Computed values

DFT (r2SCAN) run on LuCoRuSn (F-43m) finished: unit cell volume = 265.8 Å³, number of formula units Z = 4
PBE+U run on triclinic V2PdAgF11 (No. 2) finished: conventional cell volume (Z = 1) = 211.5 Å³
EAM (force field) run on orthorhombic FeNi3 (No. 59) finished: cell volume V (Z = 2) = 89.44 Å³
rev-vdW-DF2 run on ZrSSe (P3m1) finished: unit-cell volume = 72.06 Å³, number of formula units Z = 1
DFT (PBE) run on L12 Ti3Al (Pm-3m) finished: volume of the unit cell (4 atoms) = 66.47 Å³
r²SCAN+rVV10 run on monoclinic PuLaRb2Se4 (No. 10) finished: unit cell volume = 261.7 Å³, number of atoms in the cell = 8
r²SCAN+rVV10 run on monoclinic Y2CeK3S6 (No. 12) finished: unit cell volume = 631.4 Å³, number of atoms in the cell = 24
PET-OMat-S+D3(BJ) (machine-learned potential) run on trigonal Hf2P2S (No. 164) finished: cell volume V = 87.64 Å³, number of formula units Z = 1, volume per atom = 17.53 Å³
DFT (PBEsol) run on tetragonal InCdRh2 (No. 123) finished: conventional cell volume (Z = 1) = 64.10 Å³
DFT (PBEsol) run on cubic Co (No. 225) finished: unit cell volume (4 atoms) = 41.57 Å³
hybrid DFT (HSE06) run on trigonal V5Cr2Al5O18 (No. 147) finished: conventional cell volume = 560.4 Å³, number of atoms in the cell = 60
PET-MAD-S 1.6 (machine-learned potential) run on tetragonal CuK5O2Te (No. 123) finished: cell volume (Z = 1) = 256.1 Å³